## K2NiC2O6 in Fdd2
PBE+U results
conventional cell volume: 1373 Å³
number of atoms in the cell: 88

## VPO5 in C2/m
PET-OMat-S (machine-learned potential) results
remark: doubtful: it relaxed to a cell whose proportions differ from the given one's by over 8%
conventional cell volume (Z = 4): 373.0 Å³

## CaGeF4 in Amm2
PET-MAD-S 1.6 (machine-learned potential) results
conventional cell volume (Z = 2): 170.8 Å³
volume per atom: 14.24 Å³

## Ag2ZnPbS4 in I-4
ωB97X results
conventional cell volume (16 atoms): 387.2 Å³
volume per atom: 24.20 Å³

## scheelite-type CaSeO4
r²SCAN results
conventional cell volume (24 atoms): 297.1 Å³

## LaP2O4I in P4/mmm
DFT-LDA results
conventional cell volume (8 atoms): 117.1 Å³

## HfZrCB in P4/mmm
OFR2 results
conventional cell volume: 53.40 Å³
number of formula units Z: 1
volume per atom: 13.35 Å³

## CsInTe in Cmcm
r2SCAN+rVV10 results
conventional cell volume: 498.1 Å³
number of atoms in the cell: 12

## La4Y2Ge3Se3 in Cm
r²SCAN results
conventional cell volume (24 atoms): 683.3 Å³
volume per atom: 28.47 Å³

## CaPuO2Br in P2_1/m
r2SCAN+U results
conventional cell volume: 215.6 Å³
number of atoms in the cell: 10

## Ti3O in P6_322
r²SCAN results
conventional cell volume (Z = 2): 108.3 Å³
volume per atom: 13.54 Å³

## FeRu3Ga12 in Amm2
HSE results
conventional cell volume: 544.1 Å³
number of formula units Z: 2